First-principles data

Ag3Au5Se4 (space group No. 1) was studied in DFT (PBEsol), where its magnetic moment per formula unit equals 0.00 μB.